1. SrCaNCl [R-3m]: PBEsol min. optical phonon freq. at Γ (imag. as negative) 53.28 cm⁻¹, average ε_∞ 4.814, directionally averaged long-wavelength refractive index 2.194
2. Nb-Ti-Rh compound Nb₃TiRh₂ [P4mm]: r²SCAN min. optical phonon freq. at Γ (imag. as negative) 68.03 cm⁻¹
3. TiMoCo6 [P4/mmm]: PET-OMat-S (machine-learned potential) min. optical phonon freq. at Γ (imag. as negative) 162.2 cm⁻¹
4. thorium osmium hydride ThOsH₆ [R3̄m], +2% biaxial strain in the (10-10) plane: PBEsol min. optical phonon freq. at Γ (imag. as negative) 62.43 cm⁻¹, average ε_∞ 9.602, directionally averaged long-wavelength refractive index 3.099
5. potassium barium molybdenum oxide K₂BaMo₂O₈ [R3̄m], +2% uniaxial strain along [1-100]: PBEsol min. optical phonon freq. at Γ (imag. as negative) -42.50 cm⁻¹, average ε_∞ 3.110, directionally averaged long-wavelength refractive index 1.763
6. cerium iridium cobalt oxide CeIrCoO₆ [P312]: PBEsol min. optical phonon freq. at Γ (imag. as negative) 129.6 cm⁻¹
7. magnesium vanadium nitride MgV₃N [Pm3̄m]: SevenNet-0 (machine-learned potential) min. optical phonon freq. at Γ (imag. as negative) 109.6 cm⁻¹
8. barium copper bismuth antimonide Ba₂Cu₂BiSb [P4̄m2]: SevenNet-0 (machine-learned potential) min. optical phonon freq. at Γ (imag. as negative) -57.20 cm⁻¹
9. C₂₂H₁₈O₂ [P1̄], at 1 GPa: rVV10 min. optical phonon freq. at Γ (imag. as negative) 49.54 cm⁻¹
10. Mg₆Se₂TeS₃ [P1]: PBEsol min. optical phonon freq. at Γ (imag. as negative) 54.78 cm⁻¹, average ε_∞ 4.687, directionally averaged long-wavelength refractive index 2.165
11. Ni-Cu compound NiCu₂ [I4/mmm], -0.8% uniaxial strain along [110]: HSE06 min. optical phonon freq. at Γ (imag. as negative) 146.4 cm⁻¹
12. K₃O₄Br [I4/mmm]: r²SCAN min. optical phonon freq. at Γ (imag. as negative) 38.10 cm⁻¹
13. YScCu2Ga2 [P-3m1], at 9 GPa: HSEsol min. optical phonon freq. at Γ (imag. as negative) 102.8 cm⁻¹
14. Pb₅SnS₄Se₂ [P3̄m1]: SOGGA min. optical phonon freq. at Γ (imag. as negative) 30.71 cm⁻¹
15. magnesium molybdenum selenide MgMoSe₄ [P2/c]: PBEsol min. optical phonon freq. at Γ (imag. as negative) 19.75 cm⁻¹
16. tin lead silicide Sn₈PbSi [I4̄]: PET-OMAD-S (machine-learned potential) min. optical phonon freq. at Γ (imag. as negative) 40.66 cm⁻¹
17. Pd3RuSi8 [Pm-3m]: HSE06 min. optical phonon freq. at Γ (imag. as negative) 102.0 cm⁻¹
18. NaBaSF [P4/nmm]: PET-MAD-S 1.6 (machine-learned potential) min. optical phonon freq. at Γ (imag. as negative) 68.86 cm⁻¹
19. PtAgZn2 [Fm-3m]: PET-OMAD-S (machine-learned potential) min. optical phonon freq. at Γ (imag. as negative) 106.4 cm⁻¹
20. Cd₈S₆TeSe [Pm]: r²SCAN min. optical phonon freq. at Γ (imag. as negative) 35.47 cm⁻¹
21. Ag3Cu [Pm-3m]: PET-OMAD-S (machine-learned potential) min. optical phonon freq. at Γ (imag. as negative) 114.8 cm⁻¹
22. rubidium calcium thorium oxide Rb₂CaThO₄ [P2/m]: MACE-MPA-0 (machine-learned potential) min. optical phonon freq. at Γ (imag. as negative) 51.22 cm⁻¹
23. Cu-Pb-Bi compound CuPbBi [F4̄3m], at 3 GPa: HSE06 min. optical phonon freq. at Γ (imag. as negative) 61.29 cm⁻¹
24. WP2 [Cmc21], +1% biaxial strain in the (001) plane: PET-OMAD-S (machine-learned potential) min. optical phonon freq. at Γ (imag. as negative) 145.3 cm⁻¹
25. ordered Zr₀.₅Ti₀.₅Se₂ [P2/m], -3% uniaxial strain along [010], other dimensions held: r2SCAN+D3(BJ) min. optical phonon freq. at Γ (imag. as negative) -67.91 cm⁻¹
26. PdSe2Br6 [P-1]: rVV10 min. optical phonon freq. at Γ (imag. as negative) 38.72 cm⁻¹
27. YPO₂S [P3m1]: PBEsol min. optical phonon freq. at Γ (imag. as negative) -312.7 cm⁻¹, average ε_∞ 7.971, directionally averaged long-wavelength refractive index 2.823, double refraction (n_e − n_o) -0.129
28. Ca2Pt3Ag [R-3m]: PBEsol min. optical phonon freq. at Γ (imag. as negative) 61.57 cm⁻¹, 300 K lattice-scattering resistivity in the basal plane 21.77 μΩ-cm, phonon-limited resistivity along the c axis at room temperature 20.97 μΩ-cm, λ_e-ph 0.336, conduction-electron mean free path at room temperature 7.608 nm
29. MgGeAs₂ [I4̄2d], at 4.5 GPa: Hartree-Fock min. optical phonon freq. at Γ (imag. as negative) 98.80 cm⁻¹
30. tellurantimony (Sb₂Te₃), +1.2% shear strain between [11-20] and [0001]: rVV10 min. optical phonon freq. at Γ (imag. as negative) 44.34 cm⁻¹
31. Y-Sc-Pd-Pt compound YScPdPt [Amm2]: PBEsol min. optical phonon freq. at Γ (imag. as negative) 86.55 cm⁻¹, λ_e-ph 0.309, conduction-electron mean free path at room temperature 6.667 nm
32. cadmium gallium selenide CdGa₂Se₄ [P4̄2m]: r²SCAN min. optical phonon freq. at Γ (imag. as negative) 59.65 cm⁻¹